DFT results

When Na6GeSe in #187 is calculated with PBEsol, the unit-cell volume is 211.6 Å³ and the number of formula units Z is 1.

We ran PET-OMat-S (machine-learned potential) on La2CdGe in Amm2 and found that its unit-cell volume (Z = 2) is 236.4 Å³.

When TiNbSnS6 in #163 is calculated with r2SCAN+D3(BJ), the unit-cell volume is 378.0 Å³ and the number of formula units Z is 2.

We ran rev-vdW-DF2 on TaNb2ReS8 in #187 and found that its unit-cell volume (12 atoms) is 226.9 Å³ and its volume per atom is 18.91 Å³.

When In4Bi in #164 is calculated with HSE06, the unit-cell volume is 140.2 Å³, the number of formula units Z is 1 and the volume per atom is 28.03 Å³.

We ran r2SCAN+SOC on A15 V3Si and found that its unit-cell volume is 102.3 Å³ and its number of atoms in the cell is 8.

When Cd2Sn2NAs3 in #5 is calculated with PET-OMat-S+D3(BJ) (machine-learned potential), the unit-cell volume (Z = 2) is 391.2 Å³.

We ran r2SCAN on Sc2Nb4In3C3 in #15 and found that its unit-cell volume (Z = 4) is 793.0 Å³.

We ran SCAN on Li2TlI3 in #115 and found that its unit-cell volume (6 atoms) is 206.9 Å³ and its volume per atom is 34.49 Å³.

We ran PBEsol on In2GaAs3 in #119 and found that its unit-cell volume (12 atoms) is 316.1 Å³.

We ran TPSS on LaKSeTe in #160 and found that its unit-cell volume (hexagonal axes) is 433.6 Å³ and its number of formula units Z is 3.

When ScCo2Sn in Fm-3m is calculated with MACE-MPA-0 (machine-learned potential), the unit-cell volume is 237.5 Å³, the number of formula units Z is 4 and the volume per atom is 14.85 Å³.

When ordered Cs0.5Rb0.5CaBi in #99 is calculated with HSE06, the unit-cell volume (6 atoms) is 268.1 Å³ and the volume per atom is 44.69 Å³.

When TiGa7 in #225 is calculated with HSEsol, the unit-cell volume is 519.2 Å³ and the number of atoms in the cell is 32.

We ran r2SCAN on CsV3Sb4As in P6/mmm and found that its unit-cell volume (9 atoms) is 243.3 Å³ and its volume per atom is 27.03 Å³.

We ran r2SCAN on hexagonal Na3Sb in #194 and found that its unit-cell volume is 232.1 Å³ and its number of atoms in the cell is 8.

When IrB in #187 is calculated with r2SCAN, the unit-cell volume (Z = 1) is 21.52 Å³.

We ran LDA on Mg2CdZnSe4 in P-4m2 and found that its unit-cell volume (8 atoms) is 201.9 Å³.

We ran HSE03 on ordered Al0.5Ga0.5P0.25As0.25Sb0.5 in #38 and found that its unit-cell volume (16 atoms) is 405.1 Å³.

When Sr2CaInO in P4/mmm is calculated with MACE-MPA-0 (machine-learned potential), the unit-cell volume (5 atoms) is 134.4 Å³ and the volume per atom is 26.88 Å³.

We ran PBE on LaLuO3 in #156 and found that its unit-cell volume is 74.65 Å³, its number of formula units Z is 1 and its volume per atom is 14.93 Å³.

When TaW2MoP4 in #187 is calculated with r2SCAN, the unit-cell volume is 118.1 Å³ and the number of atoms in the cell is 8.

When RuCuAl2 in #123 is calculated with MACE-MPA-0 (machine-learned potential), the unit-cell volume is 53.66 Å³ and the number of formula units Z is 1.

We ran MS2 on Heusler Co2MnSi in Fm-3m and found that its unit-cell volume is 173.8 Å³ and its number of formula units Z is 4.

We ran r2SCAN on CsK2Au3Sb2 in #166 and found that its unit-cell volume (hexagonal axes, Z = 3) is 776.2 Å³ and its volume per atom is 32.34 Å³.

When LuNi2B2Si in #139 is calculated with PBEsol, the unit-cell volume (12 atoms) is 147.6 Å³.

When WMo3O8 in #71 is calculated with r2SCAN, the unit-cell volume is 265.6 Å³, the number of formula units Z is 2 and the volume per atom is 11.07 Å³.

We ran r2SCAN on Ba3ZrTi2O9 in #8 and found that its unit-cell volume (Z = 2) is 404.7 Å³.

When Hf6TlGaN in #216 is calculated with r2SCAN, the unit-cell volume (36 atoms) is 678.4 Å³.

We ran PBEsol on Ti6ZnTe2 in #189 and found that its unit-cell volume (Z = 1) is 156.7 Å³.

We ran PBE on YAl3B2N6 in P3m1 and found that its unit-cell volume is 122.3 Å³ and its number of formula units Z is 1.

When AgNbS3 in #11 is calculated with rev-vdW-DF2, the unit-cell volume is 199.4 Å³, the number of formula units Z is 2 and the volume per atom is 19.94 Å³.